Simulation summary

Calculations on BaInAs$_2$O$_8$ in C2/m with r2SCAN yield an energy above the convex hull of 117 meV atom⁻¹, a cohesive energy of the solid of 4.48 eV atom⁻¹, a density of states at the Fermi level of 0.36 per eV per atom, a band-structure Sommerfeld coefficient γ$_{band}$ of 10.3 mJ/(mol K²) and a ρ of 4.68 g cm⁻³.